## scandium niobium carbide (ScNbC₂) in P6₃/mmc
r2SCAN meta-GGA results
field gradient Vzz (Sc): 0.87 ×10²¹ V/m²
field gradient's asymmetry (Sc): 0.00
quadrupole coupling size (Sc): 4.62 MHz
highest NQR line (Sc): 0.990 MHz
field gradient Vzz (Nb): -2.98 ×10²¹ V/m²
field gradient's asymmetry (Nb): 0.00

## Li2CoSnS4 in Pc
r2SCAN and PBEsol+U results
highest polar longitudinal frequency: 410 cm-1

## BaSrMg₂Bi₄ intermetallic in I4mm
r2SCAN+rVV10 results
mean Bader basin volume (Ba): 29.7 Å³
mean Bader basin volume (Sr): 21.6 Å³
mean Bader basin volume (Mg): 8.0 Å³
mean Bader basin volume (Bi): 48.7 Å³

## CaAu₅Zn intermetallic in I4̄m2
r2SCAN meta-GGA results
energy of formation: -0.46 eV/atom

## C₁₁H₁₂N₄O₈Zn₂ in P1̄
r2SCAN+rVV10 results
electron mass (along [1−10]): 8.8 m_e

## CaNiGa₂ intermetallic in Cmcm
r2SCAN+DMFT at 600 K with a fixed double counting results
magnetic ions' share of the states at the poorer edge of the gap by DMFT, taken as 0 if there is no gap or a wide band sets it: 0.00 %

## lithium copper titanium selenide (LiCu₃TiSe₄) in P4̄3m
r2SCAN meta-GGA results
volume: 20.7 Å³/atom

## KW₂O₂Br₆ in Immm
HSE06 hybrid DFT results
sizes of the largest moments within atomic spheres (W): 0.62 μB

## MnAg₃ intermetallic in P4/nmm
r2SCAN meta-GGA results
volume: 16.8 Å³/atom

## V₆Ga₅ intermetallic in P6₃/mmc
r2SCAN meta-GGA results
log moment slope with log volume: 7.19
hydrostatic bulk modulus: 132 GPa

## BeO in P42/mnm, +2% uniaxial strain along [110], other dimensions held
PET-MAD-S 1.6 (machine-learned potential) results
energy relative to the unstrained cell: 3.327 meV/atom
uniaxial stress, positive in tension: 7.414 GPa

## Sr₂Ag₄AlSn₃ intermetallic in P4̄m2
r2SCAN meta-GGA results
mean Bader basin volume (Sr): 20.4 Å³
mean Bader basin volume (Ag): 25.3 Å³
mean Bader basin volume (Al): 17.9 Å³
mean Bader basin volume (Sn): 28.1 Å³